Task: estimate the CHGNet 0.3.0 (machine-learned potential) result for cubic Pr (Fm-3m, no. 225).
Answer: cell volume (4 atoms) 146.4 Å³